Computed values

Cs2MnCl5 in P4/mmm by r2SCAN+U => unit cell volume (8 atoms) 271.3 Å³
Nb2VMn in Fm-3m by DFT-PBEsol => unit cell volume (16 atoms) 231.8 Å³
Pt4Au in C2/m by EAM (force field) => unit cell volume (Z = 2) 155.1 Å³, volume per atom 15.51 Å³
HfZrFe4 in P-3m1 by HISS => unit cell volume 187.0 Å³, number of formula units Z 2, volume per atom 15.59 Å³